Calculated properties

1. Cr1 F4 [#80]: r2SCAN+U unit cell volume 559.6 Å³, number of formula units Z 8
2. O4 V1 Y1 [#141]: r²SCAN unit cell volume 319.4 Å³, number of formula units Z 4, volume per atom 13.31 Å³
3. Hf1 Nb3 Si4 [#47]: PBEsol unit cell volume 126.4 Å³, number of formula units Z 1
4. Al2 Ga1 In1 Sb4 [#115]: SCAN conventional cell volume 243.4 Å³, number of formula units Z 1, volume per atom 30.43 Å³
5. Cu3 Ga2 Y1 [#65]: r²SCAN unit cell volume (12 atoms) 185.4 Å³
6. B2 LuAu [Pm-3m]: r²SCAN unit cell volume 43.09 Å³, number of atoms in the cell 2
7. Ag1 Au2 Bi2 K3 [#12]: r2SCAN+rVV10 unit-cell volume 606.4 Å³, number of formula units Z 2
8. Mg1 S3 Se1 Zn3 [#160]: r²SCAN cell volume (hexagonal axes) 506.7 Å³, number of formula units Z 3, volume per atom 21.11 Å³
9. SrGeF6 [R-3]: HSE06 unit cell volume (hexagonal axes) 433.0 Å³, number of formula units Z 3
10. Ni3 Sb2 Se2 [#12]: r²SCAN volume of the conventional unit cell (Z = 2) 250.5 Å³
11. Ga2 Ge2 Te5 [#164]: LDA conventional cell volume 228.1 Å³, number of atoms in the cell 9
12. H1 Na1 S1 [#26]: PBEsol unit-cell volume 259.5 Å³, number of formula units Z 4
13. Al1 Cu2 [#164]: r²SCAN conventional cell volume 73.98 Å³, number of formula units Z 2, volume per atom 12.33 Å³
14. Mg1 Se2 Zn1 [#160]: PBEsol volume of the unit cell (hexagonal axes) 290.4 Å³, number of formula units Z 3, volume per atom 24.20 Å³
15. Sr4Au6GaSi [Fmm2]: HSE06 conventional cell volume 1210 Å³, number of formula units Z 4
16. ordered ScSe₀.₈S₀.₂ [#166]: r²SCAN unit-cell volume (hexagonal axes) 594.3 Å³, number of atoms in the cell 30